First-principles data

ordered Mg0.75Zn0.25O (space group P-43m, #215), Li_{Mg}, in the growth that favours it most
functional: r2SCAN with HSE06 band edges
remark: further charges may be stable
defect formation energy at the valence band maximum (q = 0): 1.28 eV
defect formation energy at the valence band maximum (q = -1): 3.06 eV

BaAuIn2Al (space group I4mm)
functional: r²SCAN
color coordinate L*: 79
a* (CIELAB colour): 5
b*: 2
chroma (C*ab): 5

Ac2PtZn3 (space group Pmm2, #25)
functional: r²SCAN
average Ac Bader charge: 1.60 e
average Pt Bader charge: -1.61 e
average Zn Bader charge: -0.53 e

Li3CrO4 (space group P212121)
functional: r2SCAN+U and HSE06
remark: signs depend on the cell's orientation
d14: 2.4 pC/N
d25: -2.0 pC/N
d36: -1.5 pC/N

LiCuIn2S4 (space group I-4, #82)
functional: r²SCAN
Cu–S nearest-neighbor distance: 2.32 Å
Li–S nearest-neighbor distance: 2.42 Å
In–S nearest-neighbor distance: 2.48 Å

Mg3TaPt4 (space group P4/mmm, #123)
functional: r²SCAN
remark: metallic, and in good metals electrons carry most of the heat
K/G: 2.03
speed of longitudinal sound waves: 4.33 km s⁻¹
sound velocity vT (shear mode): 2.36 km s⁻¹
vm: 2.64 km s⁻¹
Debye temperature (ΘD): 314 K
minimum lattice thermal conductivity: 0.80 W m-1 K-1

Yb3Sn5 (space group Cmcm), (112) surface
functional: r²SCAN
E_vac − EF: 3.95 eV

Pd3Te2 (010) [Cmcm]/Y2MoO6 (100) [C2/c]
functional: r2SCAN+rVV10
shortest interatomic distance across the interface: 2.25 Å
potential step due to the interface dipole: 0.18 eV

TiVS2 (space group Pmma, #51)
functional: r²SCAN
incompressibility: 95 GPa

thiogallate-type cadmium thioaluminate
functional: r²SCAN
one-dimensional rms displacement of Cd atoms at 298 K: 0.121 Å
one-dimensional rms displacement of Al atoms at 298 K: 0.099 Å
one-dimensional rms displacement of S atoms at 298 K: 0.106 Å

AlWO4 (space group C2/m)
functional: r²SCAN
modulus of rigidity: 154 GPa
Young's modulus E: 387 GPa

ScSiTe3 (space group P-31m, #162)
functional: r2SCAN+rVV10 shifted to the HSE06 gap
no(589 nm): 3.95
refractive index nc at 589 nm: 3.23

LaZnPO (space group P4/nmm, #129)
functional: HSE06 with spin–orbit coupling
Seebeck coefficient at zero doping and T = 900 K: -296 μV K⁻¹

Cu2CdGeTe3S (space group Cm), at 300 K
functional: r2SCAN+rVV10
100 × F_cubic/F_harmonic at classical thermal displacements: 22
four-phonon percentage of the total scattering rate of heat-carrying phonons: 15
percent of lattice heat conduction due to interband phonon tunneling: 2

Ti2In2N (space group R-3m, #166)
functional: SevenNet-0 (machine-learned potential)
atomic volume: 16.8 A^3/atom

non-crystalline 67.1SiO2·19.8B2O3·13.2TiO2
functional: r²SCAN
remark: a learned potential made the glass
zero-frequency dielectric constant: 4.162

Ba2AlPaO6 (space group Fm-3m, #225)
functional: r²SCAN
net magnetic moment μ: 0.00 μB per atom

Mn2RhZn (space group F-43m, #216)
functional: r2SCAN with spin–orbit coupling
MAE density: 1.40 MJ/m³
MCA energy: 0.24 meV per magnetic atom

IrPtSn4 (space group P4/mmm, #123), +0.8% biaxial strain in the (001) plane
functional: r²SCAN
unit-cell parameter a: 4.574 Å
c: 6.358 Å
mass density: 10.76 g/cm3
average nearest-neighbor distance: 2.775 Å
minimum first-shell distance around Ir: 2.770 Å
maximum first-shell Ir–neighbour separation r_max: 2.770 Å

K3La3ZrSe8 (space group R-3m, #166)
functional: r2SCAN+rVV10
atomic volume: 32.5 A^3/atom

Ba4SrCa8 (space group R-3m)
functional: r²SCAN
incompressibility: 13 GPa

Cs2Mg2Te3 (space group C2/m)
functional: r2SCAN+rVV10
theoretical Eg^dir: 2.25 eV
theoretical electronic band gap Eg with SOC included: 2.11 eV

ZnBeTe2 (space group Pmn2_1, #31), Mn_{Zn}, in the growth that favours it most
functional: r2SCAN+rVV10 with HSE06 band edges
defect formation energy at the valence band maximum (q = -1): 2.65 eV
defect formation energy at the valence band maximum (q = -2): 5.96 eV

SrAuAl (space group P4/nmm, #129)
functional: r²SCAN
absolute value of the nuclear quadrupole coupling constant of aluminum: 0.516 MHz
highest nuclear quadrupole resonance frequency of aluminum: 0.155 MHz